Computed values

IrO₂(110) (P4₂/mnm)/BaTe(100) (Fm3̄m) interface by r2SCAN+rVV10 (remark: this method failed a lab check: work of separation) -> work of separation 1.44 J/m²